| Compound | Symmetry | Functional | Result |
|---|---|---|---|
| B2 CuPd | - | SCAN | unit cell volume (2 atoms) 26.08 Å³ |
| Hg2ZnSe3 | I-4m2 | DFT (PBEsol) | unit cell volume (12 atoms) 319.9 Å³ |